First-principles data

1. Heusler MnCo2Ti (space group Fm-3m): r²SCAN (remark: doubtful) unit cell volume (Z = 4) 200.0 Å³
2. W3MoTe8 (space group #187): r2SCAN+rVV10 unit cell volume (12 atoms) 308.3 Å³
3. CoSc6Br10 (space group P-1): r2SCAN+rVV10 unit cell volume 441.8 Å³, number of atoms in the cell 17
4. Mo20FeSi42 (space group #71): r²SCAN unit cell volume 1675 Å³, number of formula units Z 2
5. L10 VRh: HISS unit cell volume (2 atoms) 26.11 Å³
6. Si6CSn5 (space group #5): HSE06 unit cell volume (24 atoms) 557.1 Å³
7. HfBiSb (space group #129): r2SCAN+rVV10 unit cell volume (6 atoms) 149.8 Å³, volume per atom 24.96 Å³
8. Li2BaTiO4 (space group #40): r²SCAN unit cell volume (32 atoms) 424.6 Å³, volume per atom 13.27 Å³
9. Sr3CuZn2 (space group Pnma): r²SCAN unit cell volume (Z = 4) 731.5 Å³
10. ScMnNi2 (space group #123): r²SCAN unit cell volume (Z = 1) 55.24 Å³
11. Mo2RuAl9 (space group #149): PET-MAD-S 1.6 (machine-learned potential) unit cell volume 178.5 Å³, number of formula units Z 1
12. Y2Pt5Si2 (space group #123): HSEsol unit cell volume 149.7 Å³, number of formula units Z 1, volume per atom 16.64 Å³
13. GaAlO3 (space group Pm-3m): LAK unit cell volume 48.60 Å³, number of atoms in the cell 5, volume per atom 9.720 Å³
14. BePbS2 (space group Pmc21): PBEsol+U unit cell volume 179.1 Å³, number of atoms in the cell 8
15. MgCo6Ga6 (space group #191): PBEsol unit cell volume 166.7 Å³, number of formula units Z 1
16. ZrPd5 (space group #65): r²SCAN unit cell volume 188.3 Å³, number of formula units Z 2